First-principles data

SevenNet-0 (machine-learned potential) run on Sn3GeSi2N8 (Pm) finished: unit-cell volume = 194.6 Å³, number of atoms in the cell = 14
r2SCAN+D3(BJ)-ATM run on C14H10N2 (P21/c) finished: unit-cell volume = 472.4 Å³, number of atoms in the cell = 52
r2SCAN+rVV10 run on CsNaSnSe3 (Cmcm) finished: unit-cell volume = 776.2 Å³, number of atoms in the cell = 24, volume per atom = 32.34 Å³
revTPSS run on NaCl-type SrO finished: unit-cell volume (Z = 4) = 139.0 Å³
PET-OMAD-S (machine-learned potential) run on Si3C (P-4m2) finished: unit-cell volume = 58.37 Å³, number of atoms in the cell = 4
r2SCAN+D3(BJ) run on Br (Cmce) finished: unit-cell volume (8 atoms) = 249.2 Å³, volume per atom = 31.14 Å³
DFT-LDA run on In3Ga2P2As3 (R3m) finished: unit-cell volume (hexagonal axes) = 737.7 Å³, number of formula units Z = 3
DFT-LDA run on CsCl-type LiHg finished: unit-cell volume = 32.74 Å³, number of formula units Z = 1
optPBE-vdW run on Ga2Al3As5 (Cm) finished: unit-cell volume = 477.2 Å³, number of formula units Z = 2
OFR2 run on BaSrCuO2Se (I4/mmm) finished: unit-cell volume (24 atoms) = 445.1 Å³
optPBE-vdW run on AgZn4 (C2/m) finished: unit-cell volume = 159.8 Å³, number of formula units Z = 2
r2SCAN+rVV10 run on RbAl2TaTe6 (P1) finished: unit-cell volume = 358.8 Å³, number of atoms in the cell = 10, volume per atom = 35.88 Å³
r²SCAN run on Rh2ZnGa (Pmma) finished: unit-cell volume = 107.0 Å³, number of formula units Z = 2
r²SCAN run on Rh3Mg2In (P4/mmm) finished: unit-cell volume (Z = 1) = 92.00 Å³, volume per atom = 15.33 Å³
SevenNet-0 (machine-learned potential) run on Lu2CuS4 (I4/mmm) finished: unit-cell volume = 274.1 Å³, number of atoms in the cell = 14
WC run on Hf3TiC2N2 (P4mm) finished: unit-cell volume (8 atoms) = 91.54 Å³, volume per atom = 11.44 Å³